Computed values

| crystal | symmetry | theory | remark | result | observed |
|---|---|---|---|---|---|
| Cu3S2 | R32, No. 155 | DFT (PBEsol) | - | volume 14.6 Å^3/atom | - |
| P42/mnm SnO2(100) on P63mc AlN(10-10) | - | r2SCAN+rVV10 | - | work of separation per unit area 2.76 J/m²; shortest nearest-neighbor distance across the interface 1.82 Å; interfacial dipole energy 2.12 eV | - |
| trigonal strontium digermanide | - | DFT (PBEsol) | - | electrical resistivity of a square nanowire 8 nm wide at 300 K 89.2 uOhm cm | - |
| Zr3SnO | Cmcm, No. 63 | DFT (r2SCAN) | - | electric field gradient (EFG) Vzz at tin nuclei -6.82 ×10²¹ V/m²; electric field gradient asymmetry η at the tin nucleus 0.87; electric field gradient (EFG) Vzz at oxygen nuclei 1.88 ×10²¹ V/m²; electric field gradient asymmetry η at the oxygen nucleus 0.78; magnitude of CQ(O) 1.16 MHz; highest NQR transition frequency for O 0.319 MHz | - |
| DyCoSi3 | I4mm, No. 107 | MACE-MPA-0 (machine-learned potential) | - | C44 60.81 GPa; VRH Poisson's ratio 0.287; isotropic aggregate VP 5.680 km s⁻¹; polycrystalline shear wave velocity 3.106 km s⁻¹; Debye temperature from elastic constants 411.4 K | - |
| TiNbGa2As2 | P4mm, No. 99 | hybrid DFT (HSE06) | - | mean density of states in a window of roughly ±0.2 eV centred on EF 0.362 states/eV per atom; G_VRH 62.06 GPa; E_VRH 159.9 GPa; C11 212.5 GPa; C12 109.9 GPa; C13 65.08 GPa | - |
| wurtzite AlN | P63mc | DFT (r2SCAN) | - | static εr 8.2 | static permittivity 8.8 (298 K) |
| GdRh2Si2 | I4/mmm, No. 139 | r2SCAN+D4 | - | heat of formation -1.18 eV/atom | - |
| Sc2AuAs | Cmcm, No. 63 | DFT (r2SCAN) | - | lightness in the CIE L*a*b* color space 73; a* -2; b* value 1; chroma C* 2 | - |
| CeNi2Si2 | I4/mmm, No. 139 | DFT (r2SCAN) | - | Im ε_inter at ħω = 3 eV 11; Im ε_inter at ħω = 5 eV 8.5 | - |
| Ba4PtP | P2/m, No. 10 | MACE-MPA-0 (machine-learned potential) | - | heat of formation -0.70 eV/atom | - |
| Ag2TiGeO5 | Cmc2_1, No. 36 | DFT (r2SCAN) | - | electric field gradient (EFG) Vzz at titanium nuclei 3.57 ×10²¹ V/m²; electric field gradient asymmetry η at the titanium nucleus 0.01; magnitude of CQ(Ti) 21.3 MHz; highest NQR transition frequency for Ti 4.57 MHz; electric field gradient (EFG) Vzz at germanium nuclei -5.69 ×10²¹ V/m²; electric field gradient asymmetry η at the germanium nucleus 0.19 | - |
| Cs3Tl2Br7 | I4/mmm, No. 139 | r2SCAN+rVV10 | - | average Bader charge of Cs 0.87 e; average Bader charge of Tl 0.88 e; average Bader charge of Br -0.62 e | - |
| P63/mmc MoSe2(0001) on P63/mmc GaS(0001) | - | r2SCAN+rVV10 with HSE06 band edges | - | VBM of MoSe2 relative to GaS 0.91 eV; CBM of MoSe2 relative to GaS 0.03 eV | - |
| TiZrPbSe6 | R3, No. 146 | hybrid DFT (HSE06) | doubtful: it includes the strain energy of another functional's geometry | heat of formation -0.87 eV/atom | - |
| P4/nmm LiOH(001) on Pnna GeAsSe(001) | - | r2SCAN+rVV10 | - | work of separation per unit area 0.258 J/m²; shortest nearest-neighbor distance across the interface 2.76 Å; interfacial dipole energy -0.624 eV | - |